DFT results

non-crystalline Ge33.33O66.67, substitutional tantalum on the germanium site, averaged over sites
functional: DFT-HSE06
remark: this method failed its lab check; a learned potential made the glass; only 2 of 6 sites gave a value
effective correlation energy U (charge 0): -0.67 eV

ZnCd2SeTe2 in I-4m2, [001], [100] shear strain component = +2.4%
functional: mTASK
calculated band gap: 2.01 eV

SnBaSSe in Pmm2
functional: AM05
calculated band gap: 0.54 eV

Ni3Sn4(100) contact to cubic zinc sulfide (100)
functional: r2SCAN+rVV10 with HSE06 band edges
remark: this method failed a lab check: a barrier's change between two metals on one substrate
electron barrier: 1.54 eV
hole barrier: 1.86 eV

GaHgAsCl2 in Fddd, wavelength: 355, thickness: 2000, diameter: 80, bias: 5, gap: HSE06, bands: semilocal
functional: AMSET (on r2SCAN's bands)
mobility of electrons in the photodiode: 54.4 cm²/(V s)
mobility of holes in the photodiode: 1.6 cm²/(V s)

a-Ba0.6Sc0.4O1.2/gallium nitride insulator-semiconductor interface
functional: dielectric-dependent PBE0
remark: a learned potential made the glass
calculated insulator gap: 4.775 eV

LiBaBO3 in P21/c
functional: DFT-r2SCAN
elastic constant (C11): 97.8 GPa
elastic constant (C12): 48.2 GPa
elastic constant (C13): 46.9 GPa
elastic constant (C22): 133 GPa
elastic constant (C23): 59.3 GPa
elastic constant (C33): 144 GPa

ordered HgGeSe0.5S0.5 in Fmm2
functional: DFT (LDA)
remark: doubtful: it includes the strain energy of another functional's geometry
energy relative to the Pmm2 order: -4.696 meV/atom

Al4Au3RhY2 in P-4m2
functional: DFT-r2SCAN
permittivity at 633 nm (ε1): -5.1
permittivity at 633 nm (ε2): 12

AuLaOSe in Cmme, (023) face, terminated by Se over La
functional: DFT-r2SCAN
surface energy: 0.70 J/m²

non-crystalline 36.1Al2O3-31.9Y2O3-31.9HfO2 (mol%)
functional: r2SCAN+rVV10
remark: a learned potential made the glass
harmonic heat capacity (100 K): 0.171 J/(g K)
harmonic heat capacity (150 K): 0.267 J/(g K)
harmonic heat capacity (200 K): 0.345 J/(g K)
harmonic heat capacity (250 K): 0.404 J/(g K)
harmonic heat capacity (300 K): 0.449 J/(g K)
harmonic heat capacity (400 K): 0.507 J/(g K)

SnSiAs2 in P2/m
functional: DFT-r2SCAN
volume: 37.8 Å³ per atom